Computed values

DFT (r2SCAN) run on CoW (space group R-3m) finished: net moment = 1.46 μB/formula unit
DFT (PBE) run on Ir2TaSc (space group P42/mmc) finished: net magnetic moment = 0.00 μB per formula unit
HSE06+D3(BJ) run on VWNb2S8 (space group Pmm2) (remark: doubtful; another spin order may be lower) finished: net moment m per formula unit = 2.55 μ_B
DFT (r2SCAN) run on Ni2V4P3 (space group Amm2) finished: total magnetic moment = 0.00 μB per formula unit
r2SCAN+U run on MnF2 (space group P-3m1) finished: total spin moment = 2.50 μB per formula unit
revTPSS run on AlNi6Pt (space group P4/mmm) (remark: another spin order may be lower) finished: net magnetic moment = 2.33 μB per formula unit
r2SCAN+rVV10 run on Cr2Te2IBr (space group Pmm2) finished: total spin moment per formula unit = 6.10 μB
r2SCAN+SOC run on PtCo3 (space group I4/mmm) finished: net magnetic moment = 6.04 μB/formula unit
DFT (r2SCAN) run on Co2Fe3 (space group R-3m) finished: net magnetic moment = 12.14 μB per formula unit
HSEsol run on Sn7Cs24Sb2Te23 (space group P1) finished: total spin moment per formula unit = 0.00 μB
DFT (PBEsol) run on stibiocolumbite (NbSbO4) finished: net magnetic moment = 0.00 μB per formula unit
r2SCAN+rVV10 run on PbRbCl3 (space group Cmcm) finished: total spin moment per formula unit = 0.00 μB
optPBE-vdW run on Ni3CoY2Si3Ge (space group P-4m2) (remark: another spin order may be lower) finished: magnetic moment per formula unit = 0.71 μB
PBE+U run on Co3MgRb4F12 (space group Im-3m) (remark: another spin order may be lower) finished: net moment = 3.0 μB/formula unit
hybrid DFT (HSE06) run on Na2CO3 (space group C2/m) finished: total spin moment = 0.00 μB per formula unit
HISS run on Cu2SmGe2 (space group I4/mmm) (remark: not the ground state) finished: magnetic moment = 5.91 μB per formula unit
r2SCAN0 run on Al3NaCs2F12 (space group R-3m) finished: total magnetic moment = 0.00 μB per formula unit
hybrid DFT (HSE06) run on MnLi3O4 (space group Pmn21) finished: total spin moment = 0.00 μB/formula unit
DFT (r2SCAN) run on TaHfSi (space group Ima2) finished: total spin moment = 0.00 μB per formula unit
DFT (r2SCAN) run on Pd2GdGe2 (space group Fmmm) (remark: another spin order may be lower) finished: magnetic moment = 7.19 μB per formula unit
DFT (PBE) run on TiLiTe2 (space group P-3m1) finished: net moment = 0.72 μB/formula unit
r2SCAN+rVV10 run on ZrBaCl6 (space group R-3) finished: net moment m per formula unit = 0.00 μ_B
DFT (r2SCAN) run on YSb2Te (space group Cmcm) finished: net magnetic moment = 0.00 μB per formula unit
DFT (r2SCAN) run on Cu3Au-type InMg3 finished: magnetic moment per formula unit = 0.00 μB